Rh2NiCr (space group P4/mmm) / r2SCAN / energy above the hull (EAH) 28 meV/atom / E_coh per atom 4.84 eV/atom / density of states at the Fermi level 0.96 per eV per atom / unrenormalized Sommerfeld coefficient γ0 9.08 mJ/(mol K²) / mass density 10.22 g/cc
Pt6Ni5Co (space group Cmmm) / r2SCAN / energy above the hull (EAH) 0.0 meV/atom / E_coh per atom 5.31 eV/atom / density of states at the Fermi level 0.89 per eV per atom / unrenormalized Sommerfeld coefficient γ0 25.1 mJ/(mol K²) / mass density 15.99 g/cc / formation energy E_f calculated with spin–orbit coupling (SOC) -0.129 eV/atom
Mg2BaAs2 (space group I4/mmm) / r2SCAN / wavenumber of the lowest-lying optical phonon at the Brillouin zone centre (negative if imaginary) 51.17 cm-1 / average linear thermal expansion coefficient at 300 K 17.02 ×10⁻⁶ K⁻¹ / α⊥c(300 K) 15.71 ×10⁻⁶ K⁻¹ / linear expansion coefficient α∥c at 300 K 19.64 ×10⁻⁶ K⁻¹ / Grüneisen coefficient at a temperature of 300 K 1.514 / Cp(300 K) 119.30 J/(mol K)
AlZnTa (space group Amm2) / r2SCAN / energy above the hull (EAH) 16 meV/atom / E_coh per atom 4.66 eV/atom / density of states at the Fermi level 0.18 per eV per atom / unrenormalized Sommerfeld coefficient γ0 1.29 mJ/(mol K²) / mass density 10.12 g/cc / formation energy E_f calculated with spin–orbit coupling (SOC) -0.326 eV/atom